First-principles data

Compound & Space group & Case & Functional & Remark & Result \\
\hline
Ga2Te5 & I4/m & holes & PBEsol on HSE06 bands + SOC & The mobility isn't shown to be converged with the carriers' mesh of wavevectors & charge-carrier drift mobility μ at a temperature of 300 K 46 cm²/(V s); weighted mobility μw at 300 K 250 cm²/(V s); carrier diffusion coefficient at 300 K 1.2 cm²/s; transport lifetime τtr at 300 K 12 fs; m*_cond(300 K) 0.47 m0; total DOS mass md* at T = 300 K 3.1 m0 \\
InAl3Sb4 & P-43m, No. 215 & CB electrons & PBEsol on HSE06 bands + SOC & - & charge-carrier drift mobility μ at a temperature of 300 K 690 cm²/(V s); weighted mobility μw at 300 K 120 cm²/(V s); carrier diffusion coefficient at 300 K 18 cm²/s; transport lifetime τtr at 300 K 120 fs; acoustic phonon contribution to resistivity (to the nearest 5%) 5; m*_cond(300 K) 0.31 m0 \\
anatase TiO2 & I41/amd & holes & PBEsol on HSE06 bands & The power factor isn't converged with the carriers' mesh of wavevectors & charge-carrier drift mobility μ at a temperature of 300 K 22 cm²/(V s); weighted mobility μw at 300 K 180 cm²/(V s); carrier diffusion coefficient at 300 K 0.57 cm²/s; transport lifetime τtr at 300 K 22 fs; acoustic phonon contribution to resistivity (to the nearest 5%) 0.00; m*_cond(300 K) 1.8 m0 \\